Simulation summary

According to r2SCAN, a random solid solution of Y0.875Bi0.125VO4 (space group I4_1/amd, tetragonal) has a mixing energy of 1.4 meV/atom, an interaction parameter of 0.078 eV per shared site, a density of 4.51 g/cm³ and a volume above Vegard's law of 0.0 %.
According to r2SCAN+rVV10, a-Si0.924C0.076:H (34 at.% H, ρ = 2.059 g/cm³) (remark: a learned potential made the glass; the alloy has partly unmixed) has a Cahill-Pohl minimum thermal conductivity at 300 K of 1.1 W/(m K), a Cahill-Pohl minimum thermal conductivity at high temperature of 1.4 W/(m K), a longitudinal speed of sound of 7.00 km/s and a transverse speed of sound of 3.94 km/s.
According to r2SCAN, a (100) slab of thallium nickelate (TlNiO3) (space group Pnma, orthorhombic) (top layer 2 O, then TlO) has a tensile surface stress averaged over directions of 2.0 N/m.
According to HISS, Cu1 Y3 Zn2 (space group P4/mmm, tetragonal) has a lowest optical phonon at the zone centre (negative if imaginary) of 77.70 cm⁻¹.
According to DD-RSH-CAM with spin-orbit coupling, La1 Mg2 N4 V1 (space group P3_121, trigonal) has a calculated excess of the least direct gap over the band gap by DD-RSH-CAM of 0.16 eV.
At the r2SCAN+rVV10 level, Mn1 Sb1 Se2 (space group P2_1/m, monoclinic) shows a states at the Fermi level of 0.31 per eV per atom.
According to PBEsol, Al2 N4 Sc1 Y1 (space group C2/m, monoclinic) ((010)-plane biaxial strain: +2.4%) has a static dielectric constant of 40.7.
At the r2SCAN with HSE06 band edges level, a Sc dopant on a Hf site in monoclinic hafnium oxide (space group P2_1/c, monoclinic) shows a transition level above valence band (0/-1) of 0.81 eV and a transition level below conduction band (0/-1) of 4.88 eV.